formula; symmetry; method; result
Nb2SC MAX phase; -; PET-MAD-S 1.6 (machine-learned potential); cell volume V (8 atoms) 111.8 Å³
HfSiC2; P3m1; PET-OMAD-S (machine-learned potential); "cell volume V 52.13 Å³; number of atoms in the cell 4"